Computed values

Hf3Mn (space group Cmcm)
functional: r²SCAN
largest atomic magnetic moment: 3.45 μ_B
magnetization: 0.00 T
modulus of the electron spin polarization P(E_F): 0.00 %
energy by which FM order is favored over the best competing order: -26 meV per magnetic atom

Cu2PtO3 (space group Cccm)
functional: r2SCAN+U
largest atomic magnetic moment: 0.63 μ_B
magnetization: 0.00 T
energy by which FM order is favored over the best competing order: -29 meV per magnetic atom

HfV6Rh (space group #6)
functional: r²SCAN
largest atomic magnetic moment: 1.29 μ_B
magnetization: 0.01 T
modulus of the electron spin polarization P(E_F): 2 %

Mn6SiPo4 (space group #139)
functional: r2SCAN+rVV10
largest atomic magnetic moment: 4.21 μ_B
magnetization: 0.00 T
energy by which FM order is favored over the best competing order: -327 meV per magnetic atom

Cu2Ni2O5 (space group #2)
functional: r2SCAN+U
largest atomic magnetic moment: 1.66 μ_B
magnetization: 0.27 T
energy by which FM order is favored over the best competing order: -174 meV per magnetic atom

Ca2Cu3Mn3Tc8O24 (space group P-4m2)
functional: r2SCAN+U
remark: the magnetic order is undecided
largest atomic magnetic moment: 4.27 μ_B
magnetization: 0.38 T
modulus of the electron spin polarization P(E_F): 97 %
energy by which FM order is favored over the best competing order: -163 meV per magnetic atom

Mn2FeB2 (space group P4/mbm)
functional: r²SCAN
largest atomic magnetic moment: 2.37 μ_B
magnetization: 1.71 T
modulus of the electron spin polarization P(E_F): 43 %
energy by which FM order is favored over the best competing order: 50 meV per magnetic atom

Gd2NiAs2 (space group #194)
functional: GGA-PBEsol
remark: the magnetic order is undecided
largest atomic magnetic moment: 6.93 μ_B
magnetization: 1.60 T
modulus of the electron spin polarization P(E_F): 31 %
energy by which FM order is favored over the best competing order: 0.0 meV per magnetic atom